At the r2SCAN+rVV10 level, CsBrCl4 [P-1] shows a unit-cell volume of 372.2 Å³ and a number of formula units Z of 2. According to PBEsol, Zr2AuC [Cmcm] has a unit-cell volume (Z = 4) of 259.3 Å³. At the PBE level, platinum shows a unit-cell volume of 62.46 Å³, a number of atoms in the cell of 4 and a volume per atom of 15.61 Å³. According to optB86b-vdW, PbC2N2H7I2Br [P1] has a unit-cell volume of 258.6 Å³ and a number of atoms in the cell of 15. At the r2SCAN+U level, TlMnF4 [C2/c] shows a unit-cell volume (Z = 4) of 362.6 Å³. At the MACE-MPA-0 (machine-learned potential) level, Sc2Ni2Pd2ZnCd [P-4m2] shows a unit-cell volume of 127.1 Å³ and a number of formula units Z of 1. According to r2SCAN+D3(BJ)-ATM+SOC, Li3MgIr4Zn4 [Cm] has a unit-cell volume (Z = 2) of 324.2 Å³. At the PBEsol level, FeAsI [Pmn21] shows a unit-cell volume (Z = 2) of 112.3 Å³. At the PBE level, SiGe [P3m1] shows a unit-cell volume of 176.2 Å³ and a number of formula units Z of 4. According to MEAM (force field), Ag7Cu [R-3m] has a unit-cell volume (hexagonal axes, 24 atoms) of 392.1 Å³ and a volume per atom of 16.34 Å³. According to r²SCAN, Ti3Nb3Ir2 [Pmm2] has a unit-cell volume (Z = 1) of 130.4 Å³ and a volume per atom of 16.31 Å³. According to PBE, CuAu-ordered GaAlN2 [P-4m2] has a unit-cell volume of 44.84 Å³ and a number of formula units Z of 1. At the r²SCAN level, K2SrSnSeS3 [Cc] shows a unit-cell volume (Z = 4) of 913.0 Å³. At the r²SCAN level, La2Rh2Zn [C2/c] shows a unit-cell volume of 440.0 Å³, a number of formula units Z of 4 and a volume per atom of 22.00 Å³. At the r²SCAN level, LiCeOTe [P4/nmm] shows a unit-cell volume (8 atoms) of 169.4 Å³. At the PBEsol level, ScGaN2 [Pmc21] shows a unit-cell volume of 101.4 Å³ and a number of atoms in the cell of 8. According to r²SCAN, Nb4C5 [I4/m] has a unit-cell volume (Z = 2) of 219.2 Å³. At the r²SCAN level, Ca2EuPd4As4 [Pmmm] shows a unit-cell volume of 223.7 Å³ and a number of atoms in the cell of 11. At the r2SCAN+rVV10 level, zinc-blende BeS [F-43m] shows a unit-cell volume of 114.7 Å³, a number of atoms in the cell of 8 and a volume per atom of 14.34 Å³. At the LDA level, MgHgTe2 [P-4m2] shows a unit-cell volume of 132.0 Å³ and a number of formula units Z of 1. According to PBE, SiO2 [P213] has a unit-cell volume (Z = 8) of 376.7 Å³. According to PBEsol, cobalt digermanide [C2/m] has a unit-cell volume (Z = 4) of 168.9 Å³. At the r2SCAN+rVV10 level, rock-salt ScAs [Fm-3m] shows a unit-cell volume of 162.6 Å³, a number of formula units Z of 4 and a volume per atom of 20.32 Å³. At the HSE06 level, CaLaAgSeTe2 [Cmcm] shows a unit-cell volume of 708.3 Å³ and a number of formula units Z of 4.